Calculated properties

[Boltzmann equation in r2SCAN+rVV10] B-V2O5, temperature: 300: average lattice thermal conductivity at room temperature from the Boltzmann transport equation with r2SCAN = 7.82 W m⁻¹ K⁻¹, worst-direction phonon thermal conductivity k_ph at room temperature (Boltzmann transport, r2SCAN) = 5.85 W m⁻¹ K⁻¹, max-to-min anisotropy ratio of the phonon thermal conductivity at room temperature from r²SCAN BTE calculations = 1.75, mean fractional phonon linewidth at room temperature from r²SCAN Boltzmann transport calculations = 2.10 %, off-diagonal share of the lattice thermal conductivity at room temperature from r2SCAN Boltzmann transport = 9.00 %; vs experiment: V2O5 (Pmmn): thermal conductivity = 4.4 W/(m K) (298 K)
[DFT (r2SCAN)] monoclinic CaAsO2Cl (P21/m): theoretical energy gap = 3.97 eV
[DFT (r2SCAN)] RuRh4Al5 (P4/mmm), (001) surface, ending in half a plane of Al over Rh, Al and Rh: surface energy σ = 2.65 J/m²
[r2SCAN with HSE06 band edges] wurtzite-derived Mg2SbN3, Al on the Mg site, host decomposition products as atomic reservoirs: formation energy with the Fermi level at midgap = 0.32 eV
[r2SCAN + SOC] orthorhombic ordered BaTe0.25Se0.75 (Pmmm): intrinsic carrier density at 900 K = 4.8e+14 cm^-3
[r2SCAN shifted to the HSE06 gap] orthorhombic Ba2Sr2Y2Cu6O13 (Fmm2): refractive index extrapolated to infinite wavelength = 2.45, high-frequency dielectric constant ε_∞ = 5.98, 589 nm refractive index = 2.85, long-wavelength birefringence = 0.659, double refraction for 589 nm light = 1.146, absorption threshold for vertical transitions at α = 1 μm⁻¹ = 2.30 eV
[r2SCAN+U] cubic double perovskite Sr2CrReO6: DOS at the Fermi level (SOC included) = 0.27 per eV per atom
[DFT (r2SCAN)] BaSrAuSi3 (Fmmm): interband ε_2 at 3 eV = 12, interband ε_2 at 5 eV = 7.0
[r2SCAN+rVV10] tetragonal Tl9ThTe6 (I4/m): V_zz(Th) = -6.74 ×10²¹ V/m², Th quadrupolar asymmetry parameter η_Q = 0.00, modulus of the thorium nuclear quadrupole coupling e²Qq/h = 507 MHz, highest nuclear quadrupole resonance frequency of thorium = 152 MHz
[r2SCAN+rVV10] amorphous SiO2-CaO-Al2O3 (molar ratio 63.2:31.6:5.3) (remark: a learned potential made the glass): material density = 2.65 g/cm³
[DFT (r2SCAN)] orthorhombic Gd3Ni (Pnma): shear elastic modulus = 21.3 GPa, E = 55.3 GPa, Poisson's ratio ν = 0.30, D_calc = 8.07 g/cm³, B = 45.3 GPa, elastic anisotropy (universal index) = 0.11
[DFT (PBEsol)] monoclinic ordered Ba2CaSn0.5Ge0.5Te4 (C2/m) (remark: doubtful): direction-averaged hole mass m_h (harmonic mean) = 0.695 m_0